Computed values

CoPd2Te2 (Ibam) by r²SCAN → rms displacement along one axis at 298 K (Co) 0.079 Å, rms displacement along one axis at 298 K (Pd) 0.098 Å, rms displacement along one axis at 298 K (Te) 0.082 Å
RbNiRuBr6 (P312) by r2SCAN+U+rVV10 → electron density of states mass 9.4 m_e, effective density of conduction states at 300 K 7.2e+20 per cm³, distance to the next conduction band of its spin 1.12 eV, hole mass 11 m_e, hole density of states mass 8.6 m_e, effective density of valence states at 300 K 6.3e+20 per cm³
rhombohedral NiAsO₂ (R3̄m, no. 166) by r2SCAN+U → formation energy -0.9 eV/atom
Fm-3m CaO(100) on Pnna GeAsSe(001) by r2SCAN+rVV10 → work of separation 0.35 J/m², shortest distance across 2.99 Å, interface dipole -0.48 eV
trigonal YTiN (P3̄, no. 147) by r²SCAN (remark: the magnetic order is undecided) → largest atomic moment 0.21 μB, magnetisation 0.04 T, size of the spin polarisation at Fermi level 18 %, lead of parallel spins over the best other order -3 meV per magnetic atom
orthorhombic BaYAuSe₂S (Cmcm, no. 63) by r2SCAN+rVV10 → hole mass (along a) 0.28 m_e, hole mass (along b) 1.0 m_e, hole mass (along c) 1.2 m_e
Sc3Zr2In3 (Immm) by r²SCAN → elastic constant (C44) 46.3 GPa, elastic constant (C55) 61.5 GPa, elastic constant (C66) 59.1 GPa
cubic Al(001) surface (P4₁32, no. 213), film 6.9 angstroms in thickness by r²SCAN → density of states within about 0.2 eV of the Fermi level 0.422 states/eV per atom